Calculated properties

| Compound | Space group | Method | Total spin magnetization with SOC [μB per formula unit] |
|---|---|---|---|
| orthorhombic Sc6AgTe2 | #62 | DFT (r2SCAN) | 0.31 |
| orthorhombic Y2Bi | #62 | r²SCAN+rVV10 | 1.10 |
| tetragonal Pa6CCl15 | #107 | r²SCAN+rVV10 | 2.80 |
| orthorhombic V3WIr4 | #65 | DFT (r2SCAN) | 0.67 |